Ga2Ni8P in Immm | r²SCAN | plasma frequency: 3.68 eV | square root of the mean-square Fermi velocity: 3.16 ×10⁵ m/s | ρ_0 × λ: 13.0 ×10⁻¹⁶ Ω m² | plasma frequency along the direction where it is lowest: 3.05 eV | maximum plasma energy ħω_p: 4.08 eV | ρ_0λ along the best axis: 9.98 ×10⁻¹⁶ Ω m²
Al24Sr16O48TeSe3 in F-43m | r²SCAN | net magnetization: 0.00 μB/atom
CuRhLaSi2 in I-4m2 | r²SCAN | V/N: 17.4 A^3/atom
monoclinic gallium(III) sulfide in Cc | r²SCAN | second-order elastic constant C46: -2.1 GPa
Pt3FeSc4 in P4/mmm | r²SCAN | average Bader volume of Sc: 10.4 Å3 | average Bader volume of Fe: 21.5 Å3 | average Bader volume of Pt: 25.3 Å3
SnPdIrSc in F-43m | r²SCAN | unscreened intraband plasma energy: 5.22 eV | lowest plasmon excitation energy: 13.72 eV | solar absorptance at zero transmittance: 46 % | daylight transmission at 10 nm thickness: 35 % | mean imaginary dielectric constant ε₂ due to interband transitions at wavelengths of 800 to 2500 nm: 27
Sn8NiLa4 in Pmm2 | r²SCAN | total DOS at the Fermi energy calculated with SOC: 0.38 per eV per atom
PuLiNaCl5 in C2/c | r²SCAN+rVV10 shifted to the HSE06 gap | threshold energy for direct absorption of 1 per micrometer: 3.55 eV | calculated E_onset − E_g: 0.04 eV | threshold energy for direct absorption of 10 per micrometer: 6.19 eV | direct contribution to the absorption coefficient at 589 nm: 0.00 per μm | ideal solar conversion efficiency of a 0.5 micron thick PV cell without phonon-assisted absorption: 0.7 %
Al2Ag3K in Cmcm | isotropic Eliashberg theory in r²SCAN | isotropic Eliashberg T_c: 0.0 K
YBi3S6 in P21/m | r²SCAN shifted to the HSE06 gap + SOC | 589 nm refractive index for polarization 6° off the c-axis: 3.96 | n_b(589 nm): 4.03 | n (λ = 589 nm, E nearly ⊥ bc): 4.05
Ni2Mg3Ca in P6/mmm | r²SCAN | Ca 3d contribution to N(E_F) in states per eV per Ca atom: 0.48 | Ni 3d contribution to N(E_F) in states per eV per Ni atom: 0.55
AlFe8 in I4/mmm, (301)-oriented surface | r²SCAN | work function Φ: 4.78 eV
Rh2GeBi in Pmc21 | r²SCAN | real part of the dielectric constant at a wavelength of 633 nm: 4.1 | Im(ε) at 633 nm: 25
hafnium(IV) nitride in C2/m | GW (G0W0@r²SCAN) | calculated E_gap: 1.93 eV; vs measured: Hf3N4 (cubic Th3P4 type, I-43d): band gap 1.8 eV (nearly direct; spectroscopy combined with theory, soft X-ray spectroscopy)
ZrY3P4 in Cmmm | r²SCAN | calculated E_gap: 0.00 eV
Zn7NiSr2 in P-4m2 | r²SCAN | nickel 3d occupation number per atom: 9.1 | DOS-weighted average of E − E_F over occupied Ni 3d states: -1.34 eV | zinc 3d occupation number per atom: 10 | DOS-weighted average of E − E_F over occupied Zn 3d states: -7.37 eV